DFT results

| compound | symmetry | system | functional | remark | result |
|---|---|---|---|---|---|
| tetragonal MgCdZn2S4 | I-42m | uniaxial strain ε = +1.5% along [110] | DFT (PBEsol) | - | lowest optical phonon at the zone centre (negative if imaginary) 74.30 cm⁻¹; mean electronic relative permittivity 5.588; long-wavelength refractive index (mean over directions) 2.364 |
| monoclinic La8Co3Ir | Cm | - | DFT (r2SCAN) | - | mean Bader charge (La) 0.81 e; mean Bader charge (Co) -1.50 e; mean Bader charge (Ir) -2.01 e |
| C5H11NO2 | Pnma | - | r²SCAN+rVV10 | - | energy above hull 143 meV/atom; cohesive energy 4.28 eV/atom; density 1.37 g/cm³ |
| tetragonal La6Zn4AlSn | I4/mmm | - | AM05 | - | density of states within about 0.4 eV of the Fermi level 0.848 states/eV per atom |
| double perovskite Ca3WO6 | - | Ca self-interstitial (Ca_i) | DD-RSH-CAM | further charges may be stable | zero phonon line (hole capture at charge +1) 4.67 eV; relaxation energy (hole capture at charge +1) 1.15 eV; mean phonon energy (hole capture at charge +1) 81 meV; lower bound on the Huang Rhys factor (hole capture at charge +1) 14.2; classical barrier to nonradiative capture (hole capture at charge +1) 2.70 eV; emission peak if radiative (hole capture at charge +1) 3.52 eV |
| tetragonal Ti2Co2RhIrSi2 | P-4m2 | - | hybrid DFT (HSE06) | - | calculated least direct gap 1.14 eV |
| tetragonal SrAgF4 | I4/mcm | - | DFT (r2SCAN) | - | field gradient Vzz (Ag) -9.56 ×10²¹ V/m²; field gradient's asymmetry (Ag) 0.21; field gradient Vzz (Sr) 2.75 ×10²¹ V/m²; field gradient's asymmetry (Sr) 0.00; quadrupole coupling size (Sr) 20.3 MHz; highest NQR line (Sr) 3.39 MHz |
| hexagonal YCu3Al2 | P6/mmm | - | BEEF-vdW | - | lowest optical phonon at the zone centre (negative if imaginary) 25.03 cm⁻¹ |
| Im-3m Li(110) on P63/mmc Zr(10-10), fit 4 | - | - | r²SCAN+rVV10 | - | work of separation 1.88 J/m²; shortest distance across 2.99 Å; contact potential -0.472 eV |
| monoclinic CdS | C2/m | - | r²SCAN+rVV10 | - | mean surface energy of the equilibrium shape 0.43 J/m²; share of the equilibrium shape on its main form of face 37 %; flatness of the equilibrium shape 1.2; elongation of the equilibrium shape 1.19; sphericity of the equilibrium shape 0.86; formation energy of a 5 nm particle -0.612 eV per atom |
| Sc4Pt2PdAg | R-3m | neutral Sc-on-Pt antisite, 32-atom cell | r²SCAN+rVV10 | - | density of states within about 0.4 eV of the Fermi level 0.732 states/eV per atom |
| orthorhombic TiGe | Pnma | (001) facet, top layer Ti, then Ge | DFT (r2SCAN) | - | outer atoms move out from slab middle (Ti) -0.23 Å |
| TbIr4B4 | P42/n | (001) surface, ending in Ir2B2 over Tb | DFT (r2SCAN) | - | outer atoms move out from slab middle (B) -0.17 Å; outer atoms move out from slab middle (Ir) -0.22 Å |
| hexagonal NaZnAsO4 | P6_3 | - | hybrid DFT (HSE06) | - | volume 14.1 Å³/atom |
| trigonal HgMnTeO6 | P312 | - | r²SCAN+U shifted to the HSE06 gap | - | refractive index at long wavelengths 2.24; electronic permittivity 5.02; refractive index at 589 nm 2.35; birefringence at long wavelengths 0.123; birefringence at 589 nm 0.146; Abbe number 14 |
| hexagonal CaLaNi4Sn2 | P-6m2 | - | DFT (r2SCAN) | - | colour CIELAB (L*) 74; colour CIELAB (a*) -3; colour CIELAB (b*) 4; colour CIELAB (C*) 5 |
| triclinic Na2Mo2S3 | P-1 | - | hybrid DFT (HSE06) | - | calculated least direct gap 2.05 eV; calculated band gap with spin-orbit coupling 1.93 eV |
| monoclinic Li4BiInO6 | C2 | - | DFT (r2SCAN) | - | mean Bader charge (Li) 0.91 e; mean Bader charge (Bi) 2.52 e; mean Bader charge (In) 1.90 e; mean Bader charge (O) -1.34 e |
| rhombohedral TlHoTe2 | R-3m | - | r²SCAN+rVV10 and r²SCAN | - | electron Frohlich coupling 1.56; electron polaron binding 25 meV; electron polaron mass 0.76 m_e; hole Frohlich coupling 0.840; hole polaron binding 13 meV; hole polaron mass 0.24 m_e |
| orthorhombic Y4AlSn3 | Pmm2 | - | DFT (r2SCAN) | - | resistivity times mean free path along worst axis 63.5 ×10⁻¹⁶ Ω m² |
| orthorhombic Sr3SSe2 | Immm | - | DFT (r2SCAN) | - | formation energy -2.41 eV/atom |
| hexagonal Ta16C8SbAs7 | P-6m2 | - | DFT (PBEsol) | - | bulk modulus 232 GPa |
| tetragonal GaAl4As2Sb3 | I-4m2 | (001) biaxial strain, ε = -1% | AK13 | - | calculated smallest direct gap 1.774 eV |
| tetragonal Zr2ReCN | P4/nmm | - | DFT (r2SCAN) | - | volume 13.0 Å³/atom |
| Zr6MnRu3Zn2O2 | R-3m | double counting: fixed, bands: pbesol, kelvin: 600 | PBEsol+DMFT at 600 K with a fixed double counting | - | magnetic ions' share of the states at the poorer edge of the gap by DMFT, taken as 0 if there is no gap or a wide band sets it 0.00 % |
| tetragonal BaSrMg2F8 | I-4 | temp. 300 K | DFT (r2SCAN) | - | cubic forces at classical thermal displacements percent of harmonic 22; four phonon percent of heat carrying phonons scattering 13; tunnelling percent of conductivity 39 |
| AgGaOS | P21/c | holes | HSE06+SOC | - | Seebeck coefficient at 300 K (doping 1e+18 per cm³) 709 μV/K; Seebeck coefficient at 300 K (doping 1e+19 per cm³) 511 μV/K; Seebeck coefficient at 300 K (doping 1e+20 per cm³) 314 μV/K; Seebeck coefficient at 300 K (doping 1e+21 per cm³) 129 μV/K |
| triclinic C11H12FIN4O3 | P1 | - | r²SCAN+rVV10 | - | elastic constant (C44) 9.9 GPa; elastic constant (C55) 15.6 GPa; elastic constant (C66) 7.0 GPa; elastic constant (C14) 2.3 GPa; elastic constant (C15) 8.4 GPa; elastic constant (C16) 4.6 GPa |
| BaPtO3 | Cmcm | - | MACE-MPA-0+D3(BJ) (machine-learned potential) | - | formation energy -1.59 eV/atom |
| BiNiNbO5 | P-1 | - | hybrid DFT (HSE06) | - | calculated band gap 4.35 eV |
| cubic ScMgIr4 | F-43m | - | DFT (r2SCAN) | - | permittivity at 633 nm (ε1) 1.4; permittivity at 633 nm (ε2) 50 |
| Mo0.75W0.25Se2 on Sb2Te2Se | - | - | HSE06 with r²SCAN's spin-orbit shift | - | calculated lower sheet's gap 0.762 eV; calculated upper sheet's gap 1.78 eV |